Simulation summary

According to GGA-PBEsol, Cs2MgGeS4 (I-42m, no. 121) has a volume of the unit cell of 445.5 Å³ and a number of atoms in the cell of 16. According to PET-MAD-S 1.6+D3(BJ) (machine-learned potential), Ca3BiTaO7 (I4mm, no. 107) has a volume of the conventional unit cell of 379.5 Å³, a number of atoms in the cell of 24 and a volume per atom of 15.81 Å³. According to optB88-vdW, tetragonal BiOBr (P4/nmm, no. 129) has a volume of the unit cell (6 atoms) of 130.3 Å³ and a volume per atom of 21.72 Å³. According to r²SCAN+rVV10, C7H8ClN3O4 (Cc, no. 9) has a cell volume V (Z = 4) of 912.6 Å³ and a volume per atom of 9.920 Å³. According to PET-OMat-S (machine-learned potential), RbKSr2Bi2 (P4mm, no. 99) has a unit-cell volume of 288.5 Å³ and a number of formula units Z of 1. At the r²SCAN level, YCoIn (C2/m, no. 12) shows a unit cell volume of 246.5 Å³ and a number of atoms in the cell of 12. At the PBE+D3 level, Ti3SiC2 MAX phase shows a unit cell volume (12 atoms) of 140.0 Å³ and a volume per atom of 11.67 Å³. At the r²SCAN+D3(BJ)-ATM level, C2H3N (P21/c, no. 14) shows a conventional cell volume of 235.3 Å³ and a number of atoms in the cell of 24. At the r²SCAN level, InAl3P2As2 (Amm2, no. 38) shows a unit cell volume of 366.1 Å³ and a number of formula units Z of 2. According to r²SCAN+rVV10, SnGeTe2 (R3m, no. 160) has a conventional cell volume (hexagonal axes) of 374.5 Å³ and a number of formula units Z of 3. At the r²SCAN level, Ag2PdF4 (P21/c) shows a conventional cell volume (14 atoms) of 200.3 Å³. According to GGA-PBEsol, ScInN2 (P2/m, no. 10) has a unit-cell volume (12 atoms) of 142.8 Å³ and a volume per atom of 11.90 Å³. According to r²SCAN, juangodoyite Na2Cu(CO3)2 (P21/c, no. 14) has a volume of the unit cell (22 atoms) of 253.2 Å³. At the SevenNet-l3i5 (machine-learned potential) level, Mn2STe (R3m, no. 160) shows a conventional cell volume (hexagonal axes) of 316.6 Å³ and a number of atoms in the cell of 12. According to mBEEF, TaHfWMo (F-43m, no. 216) has a volume of the unit cell of 268.6 Å³ and a number of atoms in the cell of 16. According to PBE+D3(BJ), BiSbTe3 (Cm, no. 8) has a cell volume of 326.2 Å³ and a number of formula units Z of 2. According to optPBE-vdW, HgCN2 (P21/c, no. 14) has a volume of the conventional unit cell of 259.9 Å³, a number of formula units Z of 4 and a volume per atom of 16.25 Å³. According to r²SCAN, PbHf3O8 (P2, no. 3) has a unit cell volume (Z = 1) of 151.1 Å³. According to GGA-PBEsol, ZrIr3Ge4 (Pm, no. 6) has a volume of the conventional unit cell (8 atoms) of 131.5 Å³. According to HSE06+D3, Mg9Sb4As2 (C2/m, no. 12) has a volume of the unit cell of 720.0 Å³, a number of atoms in the cell of 30 and a volume per atom of 24.00 Å³. At the r²SCAN+D4 level, GeF2 (P212121, no. 19) shows a volume of the conventional unit cell of 187.7 Å³ and a number of atoms in the cell of 12. At the r²SCAN0 level, RhGe (Pnma, no. 62) shows a volume of the unit cell (Z = 4) of 116.9 Å³. At the BEEF-vdW level, Sn3SSe3Te2 (P3m1) shows a unit cell volume (9 atoms) of 277.2 Å³ and a volume per atom of 30.80 Å³. According to GGA-PBE, Li5SbO5 (C2/m, no. 12) has a unit cell volume (22 atoms) of 220.7 Å³ and a volume per atom of 10.03 Å³.